With DFT (r2SCAN), we obtain for GdK2F5 (space group Pnma, no. 62) an avg. Bader charge (K) of 0.89 e, an avg. Bader charge (Gd) of 2.32 e and an avg. Bader charge (F) of -0.82 e. Calculations on FeP4 (space group C2/c) with DFT (r2SCAN) yield an avg. Bader charge (Fe) of 0.39 e and an avg. Bader charge (P) of -0.10 e. Calculations on Sc2Te3 (space group Fdd2, no. 43) with r²SCAN+rVV10 yield an avg. Bader charge (Sc) of 1.67 e and an avg. Bader charge (Te) of -1.11 e. With r²SCAN+rVV10, we obtain for C13H15N3O2 (space group P2_1/m, no. 11) an avg. Bader charge (C) of 0.34 e, an avg. Bader charge (H) of 0.04 e, an avg. Bader charge (O) of -1.20 e and an avg. Bader charge (N) of -0.88 e. Calculations on Hf4PSe5 (space group C2/m, no. 12) with DFT (r2SCAN) yield an avg. Bader charge (Hf) of 1.91 e, an avg. Bader charge (P) of -2.06 e and an avg. Bader charge (Se) of -1.11 e. Calculations on SnCl4·2H2O (space group Pbcn, no. 60) with r²SCAN+rVV10 yield an avg. Bader charge (Sn) of 2.30 e, an avg. Bader charge (O) of -1.24 e, an avg. Bader charge (H) of 0.64 e and an avg. Bader charge (Cl) of -0.59 e. With DFT (r2SCAN), we obtain for Sn2Al3CuSc3 (space group P-62m, no. 189) an avg. Bader charge (Sc) of 1.46 e, an avg. Bader charge (Cu) of -2.25 e, an avg. Bader charge (Al) of 0.68 e and an avg. Bader charge (Sn) of -2.09 e. Calculations on SrMgRhZn2 (space group P4/mmm) with DFT (r2SCAN) yield an avg. Bader charge (Sr) of 1.38 e, an avg. Bader charge (Mg) of 1.24 e, an avg. Bader charge (Rh) of -2.20 e and an avg. Bader charge (Zn) of -0.21 e. With DFT (r2SCAN), we obtain for NpCeN3 (space group Pnma, no. 62) an avg. Bader charge (Ce) of 1.99 e, an avg. Bader charge (Np) of 2.32 e and an avg. Bader charge (N) of -1.44 e. With DFT (r2SCAN), we obtain for Ga2Rh3Mg3B (space group P-62m, no. 189) an avg. Bader charge (Mg) of 1.61 e, an avg. Bader charge (Rh) of -1.04 e, an avg. Bader charge (Ga) of -0.74 e and an avg. Bader charge (B) of -0.25 e. Calculations on Al2Pd2La (space group P4/nmm, no. 129) with DFT (r2SCAN) yield an avg. Bader charge (La) of 1.56 e, an avg. Bader charge (Pd) of -2.16 e and an avg. Bader charge (Al) of 1.38 e. With DFT (r2SCAN), we obtain for W3CrB3 (space group Cmcm) an avg. Bader charge (W) of 0.76 e, an avg. Bader charge (Cr) of 0.53 e and an avg. Bader charge (B) of -0.94 e. With DFT (r2SCAN), we obtain for LaAg5Se4 (space group Immm) an avg. Bader charge (Ag) of 0.31 e, an avg. Bader charge (La) of 1.82 e and an avg. Bader charge (Se) of -0.85 e. Calculations on Sr2GeAs2 (space group P2_1/c, no. 14) with r²SCAN+rVV10 yield an avg. Bader charge (Sr) of 1.42 e, an avg. Bader charge (Ge) of -0.10 e and an avg. Bader charge (As) of -1.37 e. With r²SCAN+rVV10, we obtain for Na2Y(CO3)2(OH) (space group C2/c, no. 15) an avg. Bader charge (Na) of 0.90 e, an avg. Bader charge (Y) of 2.29 e, an avg. Bader charge (H) of 0.60 e, an avg. Bader charge (C) of 2.34 e and an avg. Bader charge (O) of -1.34 e. Calculations on TiPtAl (space group P-62c) with DFT (r2SCAN) yield an avg. Bader charge (Ti) of 1.52 e, an avg. Bader charge (Pt) of -3.26 e and an avg. Bader charge (Al) of 1.75 e. With DFT (r2SCAN), we obtain for Pt6PdB3 (space group P1, no. 1) an avg. Bader charge (Pd) of 0.15 e, an avg. Bader charge (Pt) of -0.30 e and an avg. Bader charge (B) of 0.55 e. With r²SCAN+rVV10, we obtain for CsCl-type CsBr (space group Pm-3m, no. 221) an avg. Bader charge (Cs) of 0.83 e and an avg. Bader charge (Br) of -0.83 e. With DFT (r2SCAN), we obtain for PdZnO3 (space group R-3, no. 148) an avg. Bader charge (Zn) of 1.39 e, an avg. Bader charge (Pd) of 1.50 e and an avg. Bader charge (O) of -0.96 e. With r²SCAN+rVV10, we obtain for SbNSe (space group P2_1/c, no. 14) an avg. Bader charge (Sb) of 0.66 e, an avg. Bader charge (N) of -0.02 e and an avg. Bader charge (Se) of -0.64 e. Calculations on Ru4MgSc3 (space group R-3m, no. 166) with DFT (r2SCAN) yield an avg. Bader charge (Sc) of 1.47 e, an avg. Bader charge (Mg) of 1.57 e and an avg. Bader charge (Ru) of -1.50 e. With r²SCAN+rVV10, we obtain for Sr2CaAl2Sb4 (space group C2/m) an avg. Bader charge (Sr) of 1.43 e, an avg. Bader charge (Ca) of 1.40 e, an avg. Bader charge (Al) of 1.61 e and an avg. Bader charge (Sb) of -1.87 e. With r²SCAN+U, we obtain for Na2CrCO7P (space group P2_1/m, no. 11) an avg. Bader charge (Na) of 0.90 e, an avg. Bader charge (Cr) of 1.92 e, an avg. Bader charge (C) of 2.37 e, an avg. Bader charge (P) of 3.88 e and an avg. Bader charge (O) of -1.43 e. Calculations on Cu2NiSi (space group I-4m2) with DFT (r2SCAN) yield an avg. Bader charge (Cu) of 0.00 e, an avg. Bader charge (Ni) of -0.18 e and an avg. Bader charge (Si) of 0.17 e. With r²SCAN+rVV10, we obtain for Al2Si2O9H4 (space group Cc, no. 9) an avg. Bader charge (Al) of 2.60 e, an avg. Bader charge (H) of 0.61 e, an avg. Bader charge (Si) of 3.35 e and an avg. Bader charge (O) of -1.59 e. Calculations on Mg3K2Br8 (space group C2/m, no. 12) with r²SCAN+rVV10 yield an avg. Bader charge (K) of 0.85 e, an avg. Bader charge (Mg) of 1.72 e and an avg. Bader charge (Br) of -0.86 e. Calculations on ZnTi3O (space group Cmcm, no. 63) with DFT (r2SCAN) yield an avg. Bader charge (Ti) of 1.04 e, an avg. Bader charge (Zn) of -1.61 e and an avg. Bader charge (O) of -1.51 e. Calculations on Cu2BCl6 (space group Ibam) with r²SCAN+U+rVV10 yield an avg. Bader charge (Cu) of 0.82 e, an avg. Bader charge (B) of 2.04 e and an avg. Bader charge (Cl) of -0.61 e. Calculations on AlCu2Sc6 (space group Immm, no. 71) with DFT (r2SCAN) yield an avg. Bader charge (Sc) of 1.10 e, an avg. Bader charge (Cu) of -2.06 e and an avg. Bader charge (Al) of -2.46 e. With r²SCAN+U, we obtain for YAg3Ni4O12 (space group Im-3) an avg. Bader charge (Ag) of 1.24 e, an avg. Bader charge (Y) of 2.29 e, an avg. Bader charge (Ni) of 1.48 e and an avg. Bader charge (O) of -0.99 e. With DFT (r2SCAN), we obtain for EuEr2S4 (space group Pnma) an avg. Bader charge (Eu) of 1.53 e, an avg. Bader charge (Er) of 1.97 e and an avg. Bader charge (S) of -1.37 e. Calculations on Hg4Li3RbBr12 (space group R32, no. 155) with r²SCAN+rVV10 yield an avg. Bader charge (Rb) of 0.87 e, an avg. Bader charge (Li) of 0.91 e, an avg. Bader charge (Hg) of 0.70 e and an avg. Bader charge (Br) of -0.53 e.